Simulation summary

Ba2S3Y (No. 12)
functional: r2SCAN+rVV10
shear modulus: 35.7 GPa
Young's modulus E: 89.6 GPa
ν: 0.26
density: 4.59 g/cc
bulk modulus: 61.2 GPa
A^U: 1.2

O7W4 (No. 227)
functional: r2SCAN+U
shear modulus: 137 GPa
Young's modulus E: 351 GPa

RbLiSO4 (P21/c)
functional: r2SCAN
shear modulus: 14.2 GPa
Young's modulus E: 37.5 GPa
ν: 0.32
density: 2.98 g/cc
bulk modulus: 34.1 GPa
A^U: 0.46

IrNdP (No. 109)
functional: r2SCAN
shear modulus: 48.9 GPa
Young's modulus E: 132 GPa
ν: 0.35
density: 10.2 g/cc
bulk modulus: 146 GPa
A^U: 0.13

F7Mn6O5 (No. 1)
functional: r2SCAN+U
shear modulus: 42.6 GPa
Young's modulus E: 110 GPa
ν: 0.29
density: 4.35 g/cc
bulk modulus: 61.8 GPa
A^U: 3.5

Al5FeZr (No. 123)
functional: r2SCAN
shear modulus: 82.4 GPa
Young's modulus E: 197 GPa
ν: 0.20
density: 4.13 g/cc
bulk modulus: 109 GPa
A^U: 0.03

AlN2Y3 (No. 194)
functional: r2SCAN
shear modulus: 74 GPa
Young's modulus E: 181 GPa

Au4Ga3ScSr2 (No. 115)
functional: r2SCAN
shear modulus: 25.2 GPa
Young's modulus E: 68.0 GPa
ν: 0.35
density: 9.14 g/cc
bulk modulus: 75.6 GPa
A^U: 0.35

InLa4NSn (No. 63)
functional: r2SCAN
shear modulus: 26.7 GPa
Young's modulus E: 69.0 GPa
ν: 0.29
density: 6.22 g/cc
bulk modulus: 54.4 GPa
A^U: 0.59

Ag2CuSbSe4 (No. 121)
functional: r2SCAN+rVV10
shear modulus: 13.8 GPa
Young's modulus E: 38.4 GPa
ν: 0.39
density: 5.88 g/cc
bulk modulus: 56.4 GPa
A^U: 0.89

AgSn2Te3 (No. 71)
functional: r2SCAN+rVV10
shear modulus: 22.1 GPa
Young's modulus E: 58.5 GPa
ν: 0.32
density: 7.04 g/cc
bulk modulus: 54.3 GPa
A^U: 0.97

KMnO6WY (No. 4)
functional: r2SCAN
shear modulus: 53 GPa
Young's modulus E: 138 GPa

alpha-aluminum(III) oxide (No. 167)
functional: r2SCAN+rVV10
shear modulus: 167 GPa
Young's modulus E: 412 GPa
experiment: shear modulus = 162 GPa (corundum), Young's modulus = 390 GPa (α, ceramic)

MgSe4Zn3 (No. 121)
functional: r2SCAN
shear modulus: 25.7 GPa
Young's modulus E: 67.5 GPa
ν: 0.31
density: 4.72 g/cc
bulk modulus: 60.8 GPa
A^U: 0.85

Al2CNV4 (No. 164)
functional: r2SCAN
shear modulus: 138 GPa
Young's modulus E: 333 GPa
ν: 0.21
density: 5.05 g/cc
bulk modulus: 189 GPa
A^U: 0.12

AuZnIn (F-43m)
functional: r2SCAN
shear modulus: 14.8 GPa
Young's modulus E: 42.1 GPa
ν: 0.42
density: 10 g/cc
bulk modulus: 86.4 GPa
A^U: 0.35

FeSi-type GaPd
functional: r2SCAN
shear modulus: 56.5 GPa
Young's modulus E: 150 GPa
ν: 0.33
density: 9.92 g/cc
bulk modulus: 148 GPa
A^U: 0.01

Au2NiZn2 (No. 12)
functional: r2SCAN
shear modulus: 28.3 GPa
Young's modulus E: 79.7 GPa
ν: 0.41
density: 13.3 g/cc
bulk modulus: 146 GPa
A^U: 3.5

NiRhTe4 (No. 12)
functional: r2SCAN+rVV10
shear modulus: 26.4 GPa
Young's modulus E: 68.3 GPa
ν: 0.29
density: 7.92 g/cc
bulk modulus: 48.4 GPa
A^U: 1.3

Li3MgFe4As4 (Pmm2)
functional: r2SCAN
shear modulus: 40 GPa
Young's modulus E: 100 GPa

Y4GeAs2 (I-42d)
functional: r2SCAN
shear modulus: 37.4 GPa
Young's modulus E: 96.5 GPa
ν: 0.29
density: 5.70 g/cc
bulk modulus: 76.4 GPa
A^U: 0.27

AgNbF6 (R-3)
functional: r2SCAN+rVV10
shear modulus: 6 GPa
Young's modulus E: 17 GPa

F16Sn6Ti (No. 15)
functional: r2SCAN+rVV10
shear modulus: 13.3 GPa
Young's modulus E: 33.7 GPa
ν: 0.27
density: 4.81 g/cc
bulk modulus: 23.0 GPa
A^U: 1.6

C7Sc4 (No. 14)
functional: r2SCAN
shear modulus: 85.6 GPa
Young's modulus E: 213 GPa
ν: 0.24
density: 3.36 g/cc
bulk modulus: 136 GPa
A^U: 0.29